First-principles data

## monoclinic Mn$_{6}$Fe$_{6}$Co$_{2}$Ni in Cm, no. 8
DFT (PBEsol) results
calculated band gap: 0.00 eV

## monoclinic GdDyO$_{2}$(OH)$_{2}$ in Pm, no. 6
hybrid DFT (HSE06) results
remark: 4f levels left out
calculated band gap: 5.56 eV

## SeS in P1
HSEsol results
calculated band gap: 2.53 eV

## rhombohedral FrNb$_{3}$O$_{8}$ in R$\bar{3}$c, no. 167
hybrid DFT (HSE06) results
calculated band gap: 4.22 eV

## trigonal KAgFe$_{2}$Br$_{8}$ in P$\bar{3}$, no. 147
r²SCAN+U+rVV10 results
calculated band gap: 1.60 eV

## tetragonal InGa$_{2}$P$_{2}$As in I$\bar{4}$m2, no. 119, (001) biaxial strain, ε = +1.2%
hybrid DFT (HSE06) results
calculated band gap: 1.52 eV

## monoclinic SbS$_{2}$ in C2/m, no. 12
hybrid DFT (HSE06) results
calculated band gap: 1.72 eV

## ordered Hf$_{0.8}$Zr$_{0.2}$Se$_{2}$, nanosheet, under an in-plane biaxial strain of +1.5%
DFT-LDA results
calculated band gap: 0.72 eV

## CaLaSbO in P4/nmm
hybrid DFT (HSE06) results
calculated band gap: 0.00 eV

## hexagonal Fe$_{2}$(SeO$_{3}$)$_{3}$ in P6$_{3}$/m, no. 176
r²SCAN+D3 results
remark: D3 may have made this false
calculated band gap: 2.00 eV

## monoclinic Ba$_{2}$Lu(BO$_{3}$)$_{2}$Cl in P2$_{1}$/m, no. 11
hybrid DFT (HSE06) results
calculated band gap: 5.83 eV

## rhombohedral ScYO$_{3}$ in R$\bar{3}$, no. 148
GW (G0W0 from r²SCAN) results
calculated band gap: 6.54 eV
experimental value: ScYO3 (amorphous): band gap 6.0 eV (film)